DFT results

Calculations on holes in Ba2Pd(AsO4)2 in C2/m with r2SCAN + SOC (remark: The holes are so heavy that they may hop rather than move in bands, which the calculation assumes) yield a S at carrier concentration 1e+18 cm⁻³ and T = 900 K of 798 μV K⁻¹, a S at carrier concentration 1e+19 cm⁻³ and T = 900 K of 599 μV K⁻¹, a S at carrier concentration 1e+20 cm⁻³ and T = 900 K of 400 μV K⁻¹ and a S at carrier concentration 1e+21 cm⁻³ and T = 900 K of 197 μV K⁻¹.
Calculations on valence-band holes in Ag2SnSiS4 in Pmn21, #31 with HSE06 + SOC yield a S at carrier concentration 1e+18 cm⁻³ and T = 900 K of 708 μV K⁻¹, a S at carrier concentration 1e+19 cm⁻³ and T = 900 K of 509 μV K⁻¹, a S at carrier concentration 1e+20 cm⁻³ and T = 900 K of 312 μV K⁻¹ and a S at carrier concentration 1e+21 cm⁻³ and T = 900 K of 124 μV K⁻¹.